First-principles data

yttrium sesquicarbide [I-43d] / SevenNet-0 (machine-learned potential) / conventional cell volume (40 atoms): 565.0 Å³
Pd7InAu4 [P-43m] / rSCAN / unit-cell volume (Z = 1): 233.2 Å³
ordered AgCl0.8Br0.2 [I4/mmm] / GFN1-xTB (tight binding) / cell volume (20 atoms): 449.1 Å³ / volume per atom: 22.45 Å³
In3BN2P2 [Pm] / N12 / unit-cell volume (Z = 1): 131.3 Å³ / volume per atom: 16.41 Å³
Sn3Au5Sr2 [Ibam] / DFT-r2SCAN / unit cell volume: 980.0 Å³ / number of atoms in the cell: 40 / volume per atom: 24.50 Å³
MgZnSe2 [P4/mmm] / PET-OMAD-S (machine-learned potential) / unit-cell volume: 77.16 Å³ / number of formula units Z: 1
hafnium oxide [C2/m] / AM05 / volume of the conventional unit cell: 258.8 Å³ / number of formula units Z: 6
Li4Cu2La3 [C2/m] / DFT-HSE06 / unit cell volume (Z = 2): 452.0 Å³ / volume per atom: 25.11 Å³
Ca4P2O [I4/mmm] / PET-MAD-S 1.6 (machine-learned potential) / unit cell volume (Z = 2): 303.0 Å³
In2CuMg [P4mm] / DFT-r2SCAN / cell volume: 81.24 Å³ / number of atoms in the cell: 4 / volume per atom: 20.31 Å³
VAu3S3Se [R3m] / DFT-PBEsol / unit cell volume (hexagonal axes, 24 atoms): 587.5 Å³
NbMnCl6 [R-3] / r2SCAN+U / unit-cell volume (hexagonal axes): 571.7 Å³ / number of formula units Z: 3
LuLaGeN2O2 [P3m1] / DFT-PBEsol / unit cell volume: 113.4 Å³ / number of atoms in the cell: 7 / volume per atom: 16.20 Å³
Sc4SbAs2Se [P2/m] / DFT-r2SCAN / unit cell volume: 173.7 Å³ / number of atoms in the cell: 8
Ni6SbTe2 [I4mm] / PET-OMAD-S (machine-learned potential) / volume of the unit cell: 268.7 Å³ / number of formula units Z: 2
Zr3Te2 [I4/mmm] / rVV10 / unit cell volume: 263.8 Å³ / number of atoms in the cell: 10
WMo5Nb6 [Imm2] / DFT-HSE06 / volume of the conventional unit cell (24 atoms): 394.1 Å³ / volume per atom: 16.42 Å³
AgNaO [P4_2/mmc] / SevenNet-l3i5 (machine-learned potential) / volume of the unit cell (Z = 2): 93.74 Å³
Pt8Fe3 [C2/m] / DFT-HSE06 / unit-cell volume (Z = 2): 324.0 Å³
HfScLu3N4 [Cm] / DFT-PBEsol / unit cell volume: 247.9 Å³ / number of atoms in the cell: 18 / volume per atom: 13.77 Å³
Sr3Sc2ZrAs6 [C2/m] / r2SCAN+rVV10 / unit cell volume: 599.5 Å³ / number of formula units Z: 2 / volume per atom: 24.98 Å³
Pt3Ba [R-3m] / DFT-HSE06 / volume of the unit cell (hexagonal axes): 295.2 Å³ / number of formula units Z: 3
Hg3Mg3BeS7 [R3m] / DFT (LDA) / conventional cell volume (hexagonal axes, 42 atoms): 923.8 Å³ / volume per atom: 22.00 Å³
zinc metastannate [P4/mbm] / DFT-PBEsol / cell volume: 117.8 Å³ / number of atoms in the cell: 10
AlCd2 [P-62m] / optB88-vdW / conventional cell volume (Z = 3): 202.0 Å³
Co21Ge2B6 [Fm-3m] / DFT-r2SCAN / cell volume (116 atoms): 1119 Å³
Mo5Sc [C2/m] / r2SCAN+SOC / cell volume: 194.9 Å³ / number of atoms in the cell: 12 / volume per atom: 16.24 Å³
CaCo4In6 [I-42m] / SevenNet-l3i5 (machine-learned potential) / unit cell volume: 439.7 Å³ / number of atoms in the cell: 22
cesium bismuth molybdate [P-3] / r2SCAN+rVV10 / volume of the unit cell: 238.3 Å³ / number of formula units Z: 1 / volume per atom: 19.86 Å³
CrNb2Te4 [C2/m] / DFT-r2SCAN / volume of the unit cell (14 atoms): 342.4 Å³
SnGeSi4 [P3m1] / DFT (LDA) / cell volume V: 265.7 Å³ / number of atoms in the cell: 12
Sr2ThCu2S5 [C2/m] / DFT-HSE06 / conventional cell volume (Z = 2): 452.7 Å³